[HSEsol] KAgBiCl5 (C2/c): unit-cell volume = 989.8 Å³, number of atoms in the cell = 32, volume per atom = 30.93 Å³
[r²SCAN+rVV10] Cs4FeS5 (Cmmm): unit cell volume = 1502 Å³, number of formula units Z = 4